Calculated properties

Crystal & Space group & Method & Result \\
\hline
Y3GaO6 & Cmc21, #36 & DFT-r2SCAN & convex hull distance ΔE_hull 1 meV atom⁻¹; cohesive energy 6.67 eV atom⁻¹; ρ 5.42 g cm⁻³ \\
Mn2AlO6 & P-31m, #162 & r2SCAN+U & unscreened intraband plasma energy 1.28 eV; lowest unscreened intraband plasma energy over electric-field directions 1.11 eV; lowest plasmon energy ħω_pl 9.31 eV; solar absorptance α_s (opaque) 76 %; daylight transmittance of a 10 nm film 77 %; hyperbolic spectral bandwidth Δ(ħω) 0.00 eV \\